Crystal; Space group; System; Theory; Result
Y3AlPo6; Cmc2_1; temperature: 300; Boltzmann equation in r2SCAN; "r2SCAN BTE lattice thermal conductivity at 300 K, averaged over x, y and z 1.09 W/mK; r2SCAN BTE phonon thermal conductivity κph in the direction of poorest heat conduction at 300 K 0.91 W/mK; ratio of maximum to minimum directional lattice thermal conductivity at 300 K from the Boltzmann transport equation with the r2SCAN functional 1.30; average relative linewidth ⟨Γ/ω⟩ at 300 K from the r2SCAN phonon Boltzmann equation 2.20 %; wave-like tunneling fraction of the lattice thermal conductivity at 300 K from the Boltzmann transport equation with r2SCAN 9.23 %"
MgSb2Te2Se2; R-3m; temperature: 300; Boltzmann equation in r2SCAN+rVV10; "r2SCAN BTE lattice thermal conductivity at 300 K, averaged over x, y and z 1.48 W/mK; r2SCAN BTE phonon thermal conductivity κph in the direction of poorest heat conduction at 300 K 0.63 W/mK; ratio of maximum to minimum directional lattice thermal conductivity at 300 K from the Boltzmann transport equation with the r2SCAN functional 3.04; average relative linewidth ⟨Γ/ω⟩ at 300 K from the r2SCAN phonon Boltzmann equation 5.31 %; wave-like tunneling fraction of the lattice thermal conductivity at 300 K from the Boltzmann transport equation with r2SCAN 14.18 %"
InHfTaO6; P4_2nm; temperature: 300; Boltzmann equation in r2SCAN; "r2SCAN BTE lattice thermal conductivity at 300 K, averaged over x, y and z 12.40 W/mK; lowest directional κL at 300 K (r2SCAN) 12.2 W/mK; ratio of maximum to minimum directional lattice thermal conductivity at 300 K from the Boltzmann transport equation with the r2SCAN functional 1.05; average relative linewidth ⟨Γ/ω⟩ at 300 K from the r2SCAN phonon Boltzmann equation 1.82 %; wave-like tunneling fraction of the lattice thermal conductivity at 300 K from the Boltzmann transport equation with r2SCAN 4.32 %"
Bi6WO12; R-3; temperature: 300; Boltzmann equation in r2SCAN+rVV10; "r2SCAN BTE lattice thermal conductivity at 300 K, averaged over x, y and z 1.96 W/mK; r2SCAN BTE phonon thermal conductivity κph in the direction of poorest heat conduction at 300 K 1.69 W/mK; ratio of maximum to minimum directional lattice thermal conductivity at 300 K from the Boltzmann transport equation with the r2SCAN functional 1.47; average relative linewidth ⟨Γ/ω⟩ at 300 K from the r2SCAN phonon Boltzmann equation 4.97 %; wave-like tunneling fraction of the lattice thermal conductivity at 300 K from the Boltzmann transport equation with r2SCAN 25.63 %"